Calculated properties

With r²SCAN, we obtain for ZrTiSi [I4/mmm, No. 139] a magnetic moment of 0.00 μ_B/atom. Calculations on Ba2Ni2CuN2 [C2/c, No. 15] with GGA-PBEsol yield a magnetic moment of 0.00 μ_B/atom. Calculations on Hf3VO8 [Pm, No. 6] with GGA-PBEsol yield a magnetic moment of 0.08 μ_B/atom. With r2SCAN+rVV10, we obtain for Zn5CN2 [R-3m] a magnetic moment of 0.00 μ_B/atom. With r²SCAN, we obtain for CrAlSi [Cm, No. 8] a magnetic moment of 0.00 μ_B/atom. Calculations on SrNb5O13 [Pbcm, No. 57] with r²SCAN yield a magnetic moment of 0.05 μ_B/atom. Calculations on Y2Ni2Cu [Immm, No. 71] with r²SCAN yield a magnetic moment of 0.00 μ_B/atom. Calculations on RhSbO4 [I4_1md, No. 109] with r²SCAN yield a magnetic moment of 0.00 μ_B/atom. With r²SCAN, we obtain for Th2Cr2C3 [C2/m] a magnetic moment of 0.00 μ_B/atom. With LDA+U, we obtain for NiMoF6 [R-3, No. 148] (+1.2% uniaxial strain along [0001]) a magnetic moment of 0.00 μ_B/atom. With r²SCAN, we obtain for RuSbO4 [I41md] a magnetic moment of 0.00 μ_B/atom. Calculations on SnV3Cl8 [R-3m, No. 166] with r2SCAN+U+rVV10 yield a magnetic moment of 0.00 μ_B/atom.